First-principles data

[DFT-PBEsol] FeNi4In5 (space group P4/mmm) (remark: doubtful): spin polarisation near the Fermi level = -37.79 %
[DFT-r2SCAN] antiperovskite lithium oxide bromide: mean on site force constant (Li) = 52 N/m, mean on site force constant (O) = 127 N/m, mean on site force constant (Br) = 59 N/m